Simulation summary

* RbSrAsCl6 (P312): r²SCAN+rVV10 distance to the next valence band 0.82 eV
* Ni2MnS6 (C2/m): r²SCAN+rVV10 largest spin moment within a sphere 2.90 μB
* Na2TlCeI6 (R3): hybrid DFT (HSE06) calculated least direct gap 3.88 eV
* La2Rh3As (R-3m): DFT (r2SCAN) interband ε2 (0.5 eV) 66, interband ε2 (0.75 eV) 45, interband ε2 (1 eV) 29, interband ε2 (1.25 eV) 25, interband ε2 (1.5 eV) 22, interband ε2 (2 eV) 21
* SrTiIr (P4/nmm): DFT (r2SCAN) volume 26 Å³ per atom
* CaB2S4 (P2_1/c): DFT (r2SCAN) electron mass (at 9° from [101]) 1.6 m_e, electron mass (along b) 1.7 m_e, electron mass (at 7° from [10−1]) 2.0 m_e
* In2NP (P3m1): BEEF-vdW lowest optical phonon at the zone centre (negative if imaginary) 42.66 cm⁻¹
* HgBr2 (P-3m1), electron transport: r²SCAN + SOC Seebeck coefficient at 600 K (doping 1e+18 per cm³) -416 μV/K, Seebeck coefficient at 600 K (doping 1e+19 per cm³) -225 μV/K, Seebeck coefficient at 600 K (doping 1e+20 per cm³) -80 μV/K
* Ba2Pd4ZnGe3 (P-4m2): DFT (r2SCAN) colour CIELAB (L*) 81, colour CIELAB (a*) -3, colour CIELAB (b*) 19, colour CIELAB (C*) 19
* Na2Li4Ac2BiSb3 (Cm): DFT (r2SCAN) calculated smallest direct gap 0.716 eV
* Ca2Ni4Ga3Sn (P-4m2): DFT (r2SCAN) reflectance (450 nm) 50 %, reflectance (550 nm) 60 %, reflectance (633 nm) 67 %, reflectance (650 nm) 68 %
* LiCaPO4 (P31c), (11-21) surface: DFT (r2SCAN) (remark: perhaps lowered by a distortion) surface energy 1.0 J/m²